First-principles data

The (10-11) surface of CoAs2O6 (space group P-31m) (ending in half a plane of Co over O, from the bulk band edges) was studied in r²SCAN+U, where its CBM depth below vacuum equals 5.2 eV.

Within HSE06, the (11-20) surface of Mg2Cd3STe4 (space group R3m) (4.5 Å film) is found to have a CBM depth below vacuum of 3.0 eV.

The (010) surface plane of MgZn2Se3 (space group Cc) (MgZnSe2-terminated, with MgZnSe2 beneath, from the bulk band edges) was studied in HSE06, where its CBM depth below vacuum equals 3.6 eV.

The (100) surface plane of Li2SnTeO6 (space group Pnn2) (O-terminated, with 2 O beneath, from the bulk band edges) was studied in r2SCAN, where its CBM depth below vacuum equals 5.2 eV.

The (001) surface plane of PbPo (space group Fm-3m) (t_film = 16.4 Å) was studied in LAK, where its CBM depth below vacuum equals 3.9 eV.

The (010) surface of Ba2SrO3 (space group Fddd) (ending in Ba2SrO3 over Ba2SrO3, from the bulk band edges) was studied in r2SCAN, where its CBM depth below vacuum equals 0.8 eV.

The (100) surface of ZnInNO (space group Pca21) (8.8 Å film) was studied in r2SCAN, where its CBM depth below vacuum equals 4.8 eV.

Within r²SCAN-L, the (001) surface plane of KGaH2 (space group Cmcm) (t_film = 18.0 Å) is found to have a CBM depth below vacuum of 2.6 eV.

Within HSE06, the (110) surface plane of Rb2PtAs2 (space group Cmcm) (Rb-terminated, with As and Rb beneath, from the bulk band edges) (remark: The ionisation energy lies outside the usual range, so it may be wrong) is found to have a CBM depth below vacuum of 0.8 eV.

An ultrathin sheet of ZnCl2 (in-plane strain: +1.5%, biaxial) was studied in PBEsol, where its CBM depth below vacuum equals 3.3 eV.

The (001) surface plane of Y6CrGe2S14 (space group P1) (S-terminated, with S, Y, GeS, S, Y, YS, 2 S and Cr beneath, from the bulk band edges) was studied in r2SCAN, where its CBM depth below vacuum equals 3.9 eV.

Within HSE06, the (100) surface plane of Ba4Zr3TiO12 (space group I4mm) (Zr3TiO8-terminated, with Ba4O4 beneath, from the bulk band edges) is found to have a CBM depth below vacuum of 2.4 eV.

Within HSE06, the (10-11) surface plane of BaCa2Te3 (space group P-3m1) (terminated by a half-occupied layer of Te, with Ca, Te and Ba beneath, from the bulk band edges) is found to have a CBM depth below vacuum of 3.0 eV.

The (10-11) surface of V2Fe3Ge2 (space group R3m) (ending in V over Fe, Ge, Fe, V and Fe, from the bulk band edges) was studied in HSE06, where its CBM depth below vacuum equals 2.9 eV.

The (001) surface of K2HgCl4·H2O (space group Pbam) (ending in 2 H over 2 Cl, from the bulk band edges) was studied in HSE06, where its CBM depth below vacuum equals 3.5 eV.

Within HSE06, the (101) surface plane of AgCuHgGeS4 (space group I-4) (terminated by a half-occupied layer of Hg, with S beneath, from the bulk band edges) is found to have a CBM depth below vacuum of 4.8 eV.

The (010) surface plane of IrAsTe (space group Pca2_1) (t_film = 12.3 Å) was studied in rev-vdW-DF2, where its CBM depth below vacuum equals 4.7 eV.

The (010) surface plane of Ti2GeO6 (space group C2/c) (t_film = 12.3 Å) was studied in SG4, where its CBM depth below vacuum equals 3.2 eV.

Within r2SCAN, the (11-20) surface of Hg2Zn3Se2Te3 (space group R3m) (8.6 Å film) is found to have a CBM depth below vacuum of 4.2 eV.

The (001) surface plane of Sr3V2H2O5 (space group Immm) (O-terminated, with Sr beneath, from the bulk band edges) was studied in HSE06, where its CBM depth below vacuum equals 0.5 eV.